Computed values

At the DFT (r2SCAN) level, AcPuN3 (C2/m, No. 12) shows a net moment per formula unit of 0.00 μB. At the hybrid DFT (HSE06) level, K2MgSnS4 (I-4, No. 82) shows a total magnetic moment of 0.00 μB/formula unit. At the r2SCAN+rVV10 level, GdHBr2 (P63/mmc) shows a net moment of 0.00 μB/formula unit. According to r2SCAN+rVV10, CsBi2CuS4 (C2/m, No. 12) has a magnetic moment of 0.00 μB/formula unit. At the DFT (r2SCAN) level, Zr5Ti3Mo2Cu2 (P4/mmm) (remark: the magnetic order is undecided) shows a magnetic moment per formula unit of 0.00 μB. According to DFT (r2SCAN), Y8NiSn2 (C2/m) has a net magnetic moment of 0.00 μB per formula unit. At the DFT (r2SCAN) level, Ti35Ta (P-6m2, No. 187) shows a net moment of 0.00 μB per formula unit. At the DFT (r2SCAN) level, Y3Cu2Ga3 (Cmcm, No. 63) shows a net moment of 0.00 μB/formula unit.